Calculated properties

* Li2IrSi3 in P63/mmc: r²SCAN imaginary dielectric function ε2 (interband only) at 0.5 eV 24, imaginary dielectric function ε2 (interband only) at 0.75 eV 22, imaginary dielectric function ε2 (interband only) at 1 eV 10, imaginary dielectric function ε2 (interband only) at 1.25 eV 7.1, imaginary dielectric function ε2 (interband only) at 1.5 eV 5.1, imaginary dielectric function ε2 (interband only) at 2 eV 12